| compound | space group | functional | result |
|---|---|---|---|
| HKSiSn | P3m1, No. 156 | r²SCAN | unit-cell volume (Z = 1) 96.96 Å³; volume per atom 24.24 Å³ |
| CsTe2O6 | R-3m | r²SCAN | unit-cell volume (hexagonal axes) 852.1 Å³; number of atoms in the cell 54 |
| PtPdTe2S2 | Pm | r2SCAN+D3(BJ) | unit-cell volume 126.3 Å³; number of formula units Z 1; volume per atom 21.05 Å³ |
| Cu2Te2S | C2/m | r2SCAN+SOC | unit-cell volume 453.7 Å³; number of atoms in the cell 20; volume per atom 22.69 Å³ |
| Au3Ba4Pd | Pmm2, No. 25 | MACE-MPA-0 (machine-learned potential) | unit-cell volume (Z = 1) 272.1 Å³ |
| AgF3Na2 | P-3m1, No. 164 | r²SCAN | unit-cell volume (6 atoms) 76.98 Å³ |
| In3AsSb2 | P3m1 | BLYP | unit-cell volume 221.5 Å³; number of formula units Z 1; volume per atom 36.92 Å³ |
| SSe2Zn3 | I-4m2, No. 119 | PET-MAD-S 1.6+D3(BJ) (machine-learned potential) | unit-cell volume (12 atoms) 255.4 Å³; volume per atom 21.28 Å³ |
| As2Ga3InSb2 | R3m, No. 160 | HISS | unit-cell volume (hexagonal axes) 641.1 Å³; number of formula units Z 3 |
| BaHInSn | P3m1, No. 156 | GGA-PBEsol | unit-cell volume (4 atoms) 101.5 Å³ |
| In3Mo2Sb | Fmm2, No. 42 | GGA-PBEsol | unit-cell volume 497.0 Å³; number of formula units Z 4 |
| HfSe6SnTi | Cm, No. 8 | r2SCAN+D3(BJ) | unit-cell volume (Z = 2) 453.8 Å³ |
| AgCuLaY | P4mm, No. 99 | GGA-PBEsol | unit-cell volume 91.97 Å³; number of atoms in the cell 4 |
| CsNbO3 | R3m, No. 160 | MACE-MPA-0 (machine-learned potential) | unit-cell volume (hexagonal axes, 15 atoms) 239.6 Å³ |
| otavite (CCdO3) | - | PET-OMAD-S (machine-learned potential) | unit-cell volume (hexagonal axes, 30 atoms) 343.1 Å³ |
| TbNiAl4Ge2 | R-3m | r²SCAN | unit-cell volume (hexagonal axes, 24 atoms) 443.0 Å³ |